DFT results

compound & space group & case & functional & remark & result & observed \\
\hline
Ca2LaTaO6 & C2/m & - & GGA-PBEsol & - & lowest optical phonon frequency at Γ (imaginary shown as negative) -38.63 cm-1; average high-frequency dielectric constant 4.510; isotropically averaged refractive index n(λ → ∞) 2.124 & - \\
tetragonal Zr2Si & I4/mcm, #140 & - & HSE03 & - & N(E) within ~0.4 eV of EF 0.441 states/eV per atom & - \\
tetragonal Cu2GaBS4 & I-4, #82 & n-type carriers & HSE06+SOC & - & Seebeck coefficient at room temperature and a carrier concentration of 1e+18 cm⁻³ -427 μV/K; Seebeck coefficient at room temperature and a carrier concentration of 1e+19 cm⁻³ -237 μV/K; Seebeck coefficient at room temperature and a carrier concentration of 1e+20 cm⁻³ -121 μV/K; Seebeck coefficient at room temperature and a carrier concentration of 1e+21 cm⁻³ -53 μV/K & - \\
(10-10)-oriented trigonal MgLaAu2Zn2 surface & P-3m1, #164 & 11.6-Å-thick slab & GGA-PBEsol & - & surface energy σ 1.31 J/m^2 & - \\
tetragonal Ag2AlBS4 & I-4, #82 & holes & HSE06+SOC & - & Seebeck coefficient at 900 K and a carrier concentration of 1e+18 cm⁻³ 785 μV/K; Seebeck coefficient at 900 K and a carrier concentration of 1e+19 cm⁻³ 587 μV/K; Seebeck coefficient at 900 K and a carrier concentration of 1e+20 cm⁻³ 389 μV/K; Seebeck coefficient at 900 K and a carrier concentration of 1e+21 cm⁻³ 199 μV/K & - \\
phenacite-type Li2WO4 & - & - & r2SCAN+D4 & - & ΔHf -2.44 eV atom⁻¹ & formation enthalpy -1604 kJ/mol (trigonal) \\
orthorhombic HgCdGeO4 & Cmcm, #63 & - & r2SCAN meta-GGA & - & Vzz(Cd) 3.98 ×10²¹ V/m²; electric field gradient asymmetry η at the cadmium nucleus 0.17; Vzz(Ge) 2.06 ×10²¹ V/m²; absolute value of the nuclear quadrupole coupling constant of germanium 9.74 MHz; maximum germanium nuclear quadrupole resonance (NQR) frequency 1.62 MHz & - \\
orthorhombic YAgSnS4 & Imma, #74 & - & r2SCAN meta-GGA & without LO-TO splitting & maximum zone-center phonon frequency (no LO-TO splitting) 330 cm-1 & - \\
Ta3Al2C(110)/RbDyS2(0001) stack & - & - & r2SCAN+rVV10 with HSE06 band edges & this method failed a lab check: a barrier's change between two metals on one substrate; 4f levels left out & φBn 2.83 eV; φBp 0.311 eV & - \\
Tl3Sc2SbS6 & C2/m & - & r2SCAN meta-GGA & - & ΔE_hull 15 meV atom⁻¹; cohesion energy 4.07 eV atom⁻¹; mass per unit volume 5.82 g/cm3; formation enthalpy with spin-orbit coupling -1.148 eV atom⁻¹ & - \\
Rb2InNpCl6 & P21/c & - & r2SCAN+U & - & calculated band gap Eg 2.70 eV & - \\
triclinic Zn3(BO3)2 & P-1, #2 & - & r2SCAN meta-GGA & - & elastic constant C11 90.1 GPa; elastic constant C12 74.1 GPa; elastic constant C13 65.0 GPa; elastic constant C22 159 GPa; elastic constant C23 96.9 GPa; elastic constant C33 210 GPa & - \\
tetragonal Ti5MoZn2 & I4/mmm, #139 & - & r2SCAN meta-GGA & - & CIE L* 77; CIELAB red-green coordinate a* -2; colour coordinate b* -1; metric chroma C*ab 2 & - \\
monoclinic K3Np2TiS6 & C2/m, #12 & - & r2SCAN meta-GGA & - & conduction-band effective mass 0.61 m0 & - \\
orthorhombic Ta4Co3Ir3Al6 & Fmm2, #42 & Fmm2 atomic arrangement with 75% mixed pairs & r2SCAN meta-GGA & - & net magnetization 0.35 μB/atom & - \\
cubic MgPdAgGa & F-43m, #216 & - & r2SCAN meta-GGA & - & volume 15.8 Å3/atom & - \\